compound, symmetry, system, functional, change in volume [%]
niobium subcarbide, P-3m1, pressure: 6 GPa, PBEsol, -2.415